Computed values

formula; symmetry; system; functional; remark; static dielectric constant
Fr2NbSeCl5; I4mm, #107; +3% axial strain along [001] at fixed cross-section; r²SCAN; -; 6.6
CdCl2-type NiCl2; R-3m; -; RPBE; it relaxed far from the starting structure; 5.6